Simulation summary

DFT (r2SCAN) gives SrMg3Pd2 in P6/mmm a m(Sr) of 0.07 μ_B and a m(Pd) of 0.04 μ_B.
r²SCAN+rVV10 with HSE06 band edges gives Cmcm BaCu4S3(011) on Pnnm InS(010) a barrier height for holes going from BaCu4S3 to InS of 1.06 eV and a barrier height for electrons going from InS to BaCu4S3 of 0.04 eV.
hybrid DFT (HSE06) gives Cu11Mn13O32 in C2/m a magnitude of the largest Mn magnetic moment within atomic spheres of 3.38 μ_B, a magnitude of the largest Cu magnetic moment within atomic spheres of 0.74 μ_B and a magnitude of the largest O magnetic moment within atomic spheres of 0.13 μ_B.
MACE-MPA-0 (machine-learned potential) gives CuAlSnTe4 in I-4 a formation energy from the elements of -0.3 eV atom⁻¹.
DFT (r2SCAN) predicts that Ag2CdSiS4 in Pmn21 has a formation energy from the elements of -0.6 eV atom⁻¹.
SevenNet-l3i5 (machine-learned potential) predicts that HfZr2TiN4 in Pmm2 has a lowest optical-branch frequency at the BZ center (negative for an imaginary mode) of 149.5 cm⁻¹.
r²SCAN with HSE06 band edges gives Mo_Nb in KNb3O8 in Cmcm (site 8f at 0 0.37 0.06) a transition level ε(1+/0) measured from the VBM of 3.13 eV, a transition level ε(1+/0) measured down from the CBM of 1.00 eV and a transition level ε(0/1-) measured from the VBM of 3.94 eV.
r²SCAN + spin-orbit coupling gives holes in Ca2InN in Cmcm (remark: The undoped crystal's own electrons and holes change the coefficient by 10 μV/K or more up to 10²¹ per cm³ at 300 K, up to 10²¹ at 600 K and up to 10²¹ at 900 K, and the second set's often at heavier doping and lower temperature too. Those values hang on the overlap, and on giving electrons and holes the same relaxation time. r2SCAN can close a real gap. HSE06 gives these bands no gap) a thermopower at 300 K for a doping level of 1e+18 cm⁻³ of 12 uV/K, a thermopower at 300 K for a doping level of 1e+19 cm⁻³ of 12 uV/K and a thermopower at 300 K for a doping level of 1e+20 cm⁻³ of 12 uV/K.
rev-vdW-DF2 gives Nb4W in I4/m (+1.5% biaxial strain in the (001) plane, other dimensions held) a calculated electronic band gap of 0.0 eV.
r²SCAN+U gives Y2NiB4O10 in P2_1/c (at 600 K) a 50% thermal conductivity accumulation frequency at 100 nm grain size of 106 cm⁻¹ and a 90% thermal conductivity accumulation frequency at 100 nm grain size of 579 cm⁻¹.
DFT (r2SCAN) gives Ti2In2N in R-3m an incompressibility of 114 GPa.
DFT (r2SCAN) gives NbRu2P12 in C2/c an average QTAIM atomic volume of Nb of 13.7 Å^3, an average QTAIM atomic volume of Ru of 14.7 Å^3 and an average QTAIM atomic volume of P of 15.9 Å^3.
hybrid DFT (HSE06) predicts that AlSiP in R3m has a calculated electronic band gap of 1.8 eV.
DFT (r2SCAN) gives Ta5Nb2W5 in C2/m an elastic constant C44 of 87.7 GPa, an elastic constant C55 of 58.9 GPa, an elastic constant C66 of 62.9 GPa, an elastic constant C15 of 1.3 GPa, an elastic constant C25 of 0.1 GPa and an elastic constant C35 of 2.9 GPa.
HSE06+D3(BJ) gives La5C in R-3m a formation energy from the elements of -0.1 eV atom⁻¹.
PBEsol+DMFT at 600 K with J = 0.7 eV and a fixed double counting gives TiMnSi in Pnma (j: 0.7, double counting: fixed, bands: pbesol, kelvin: 600) a magnetic-ion contribution to the states at the poorer edge of the DMFT gap (0 if there is no gap or a wide band sets it) of 0.00 %.